According to r2SCAN with HSE06 band edges, a Tm-on-Ag substitution in tetragonal Ag2GeSe4Zn (I-4) (site 2c at 0 0.5 0.25, in the growth that favours it most) (remark: further charges may be stable) has a formation energy (charge +2, Fermi level at VBM) of 0.50 eV, a formation energy (charge +1, Fermi level at VBM) of 1.56 eV and a formation energy (charge 0, Fermi level at VBM) of 2.58 eV.